First-principles data

r²SCAN+rVV10 predicts that Na$_{2}$InGaS$_{4}$ (I-4) has an atomic volume of 24.0 A^3/atom.